Calculated properties

Calculations on Nb6TeS [Pm-3] with PET-OMAD-S (machine-learned potential) yield a cell volume V of 135.6 Å³, a number of formula units Z of 1 and a volume per atom of 16.95 Å³.